Calculated properties

With r2SCAN+U, we obtain for Sr4Fe2Ga2O11 [Fmmm] a volume of the unit cell of 924.2 Å³ and a number of atoms in the cell of 76.